LiTe (Imm2, #44) by r²SCAN+rVV10 → D_calc 4.34 g/cc, cohesive energy Ec 2.85 eV per atom, total density of states (TDOS) at EF 0.21 per eV per atom
BaLiScSe3 (C2/m, #12) by vdW-DF3-opt2 → D_calc 4.74 g/cc
Co2Li2O12S3 (I-4, #82) by r²SCAN+U → D_calc 2.75 g/cc, formation energy with respect to competing phases 42 meV/atom
Ca5Ru9Si4 (R-3m, #166), nonmagnetic calculation by r²SCAN → D_calc 6.69 g/cc, cohesive energy Ec 5.04 eV per atom, total density of states (TDOS) at EF 1.137 per eV per atom
SrPd2GaGe (I4mm) by r²SCAN → D_calc 7.33 g/cc, cohesive energy Ec 4.09 eV per atom, total density of states (TDOS) at EF 0.47 per eV per atom
divanadium pentoxide (V2O5) (C2/m, #12) by r²SCAN+rVV10 → D_calc 3.40 g/cc, cohesive energy Ec 5.89 eV per atom [experiment: V2O5 (Pmmn): cohesive energy = 5.56 eV per atom; V2O5 (rhombic, Pmmn): density = 3.357 g/cm³ (291 K)]
TaBr2Cl3 (Pmmn) by rev-vdW-DF2 → D_calc 3.72 g/cc, formation energy with respect to competing phases 54 meV/atom
Rh5Y (P6/mmm, #191) by PBE → D_calc 9.82 g/cc, formation energy with respect to competing phases 82 meV/atom, cohesive energy Ec 5.76 eV per atom, total density of states (TDOS) at EF 1.32 per eV per atom
half-Heusler AsHfRh (F-43m, #216) by r²SCAN → D_calc 10.72 g/cc, cohesive energy Ec 5.96 eV per atom
Cu4S4Zr (P-43m, #215) by r²SCAN+rVV10 → D_calc 4.83 g/cc, formation energy with respect to competing phases 79 meV/atom, cohesive energy Ec 4.55 eV per atom
CuZnPS4 (I-4) by PBE → D_calc 3.51 g/cc, formation energy with respect to competing phases 15 meV/atom, cohesive energy Ec 3.29 eV per atom
NaZnPSe4 (I-4) by r²SCAN+rVV10 → D_calc 3.83 g/cc, formation energy with respect to competing phases 55 meV/atom, cohesive energy Ec 3.02 eV per atom
L12 NiPt3 by PBEsol → D_calc 19.12 g/cc, total density of states (TDOS) at EF 1.70 per eV per atom
Ba4Mg3Sn20 (R3m) by r²SCAN → D_calc 5.48 g/cc, formation energy with respect to competing phases 90 meV/atom, cohesive energy Ec 3.17 eV per atom, total density of states (TDOS) at EF 0.31 per eV per atom
potassium tetrafluoropalladate(II) (K2PdF4) (C2/m, #12) by r²SCAN+rVV10 → D_calc 3.72 g/cc, formation energy with respect to competing phases -27 meV/atom, cohesive energy Ec 3.81 eV per atom
I2Pd2Te (P-6m2, #187) by PBE → D_calc 6.28 g/cc, formation energy with respect to competing phases 9 meV/atom, cohesive energy Ec 2.77 eV per atom, total density of states (TDOS) at EF 0.24 per eV per atom
LaRh4Sn12 (Im-3, #204) by r²SCAN → D_calc 7.92 g/cc, formation energy with respect to competing phases 110 meV/atom, cohesive energy Ec 4.14 eV per atom, total density of states (TDOS) at EF 0.55 per eV per atom
RbVI3 (P63/mmc) by PBE → D_calc 4.38 g/cc, formation energy with respect to competing phases 8 meV/atom, cohesive energy Ec 2.91 eV per atom
GaRhZr (P-62m, #189) by r²SCAN → D_calc 8.65 g/cc, cohesive energy Ec 5.55 eV per atom, total density of states (TDOS) at EF 0.59 per eV per atom
BMnO3 (C2/c, #15) by r²SCAN+U → D_calc 4.13 g/cc
triiron phosphide (Fe3P) (Fm-3m, #225) by r²SCAN → D_calc 7.70 g/cc, formation energy with respect to competing phases 160 meV/atom, cohesive energy Ec 4.45 eV per atom, total density of states (TDOS) at EF 0.59 per eV per atom [experiment: Fe3P (I-4): density = 7.21 g/cm³ (X-ray)]
TiWMoOs (F-43m) by r²SCAN → D_calc 14.17 g/cc, cohesive energy Ec 6.94 eV per atom, total density of states (TDOS) at EF 0.267 per eV per atom
GaONCl4 (P1) by r²SCAN+D4 → D_calc 2.28 g/cc, formation energy with respect to competing phases 20 meV/atom
MnSc2Se4 (Fd-3m, #227) by r²SCAN+rVV10 → D_calc 4.51 g/cc, formation energy with respect to competing phases 4 meV/atom, cohesive energy Ec 4.92 eV per atom
AuCuNa4Sb2 (Pnnm, #58) by r²SCAN+rVV10 → D_calc 5.07 g/cc, formation energy with respect to competing phases 9 meV/atom, cohesive energy Ec 2.70 eV per atom
Ba3InN (Pm-3m, #221) by PBE → D_calc 5.13 g/cc, formation energy with respect to competing phases 79 meV/atom, cohesive energy Ec 3.01 eV per atom, total density of states (TDOS) at EF 1.37 per eV per atom
tetrauranium enneaoxide (U4O9) (Pm-3m, #221) by r²SCAN+U → D_calc 11.37 g/cc, formation energy with respect to competing phases 122 meV/atom [experiment: U4O9 (phase not stated): density = 11.21 g/cm³]
GdNb3Mo2H4 (P4/mmm) by r²SCAN → D_calc 8.43 g/cc, cohesive energy Ec 4.69 eV per atom, total density of states (TDOS) at EF 0.30 per eV per atom
Ac2Pt (Fd-3m, #227) by r²SCAN → D_calc 9.07 g/cc, formation energy with respect to competing phases 18 meV/atom, cohesive energy Ec 5.12 eV per atom, total density of states (TDOS) at EF 1.14 per eV per atom
chromous orthosilicate (Cr2SiO4) (C2/c, #15) by r²SCAN+U → D_calc 4.10 g/cc, formation energy with respect to competing phases 290 meV/atom
K2PdI2Br4 (Imm2) by r²SCAN+rVV10 → D_calc 4.35 g/cc, formation energy with respect to competing phases 35 meV/atom, cohesive energy Ec 2.69 eV per atom
F3H2NZn2 (P222_1, #17) by r²SCAN+rVV10 → D_calc 3.84 g/cc, cohesive energy Ec 3.53 eV per atom